Computed values

| Crystal | Symmetry | Functional | Lowest Γ-point phonon frequency excluding acoustic modes (imaginary reported as negative) [cm^-1] |
|---|---|---|---|
| ordered Cd0.2Zn0.8S0.4Te0.6 | Cm | Stillinger-Weber (force field) | 72.55 |